First-principles data

hafnium tin boride Hf3SnB (Cmcm, no. 63) | DFT-r2SCAN | unscreened free-electron (Drude) plasma energy: 4.16 eV | minimum principal-axis bare plasma energy ħω_p,min: 2.90 eV | ħω of the lowest plasmon: 17.82 eV | solar absorptivity of the opaque material: 49 % | visible light transmission (VLT) through a 10 nm film: 27 % | width of the energy range where the principal components of Re ε differ in sign: 0.00 eV
SrMg3Ga2 intermetallic (C2/m, no. 12) | DFT-r2SCAN | unscreened free-electron (Drude) plasma energy: 3.81 eV | minimum principal-axis bare plasma energy ħω_p,min: 2.76 eV | ħω of the lowest plasmon: 11.54 eV | plasmonic quality factor −ε_1/ε_2 at 633 nm: 0.16 | solar absorptivity of the opaque material: 38 % | visible light transmission (VLT) through a 10 nm film: 20 %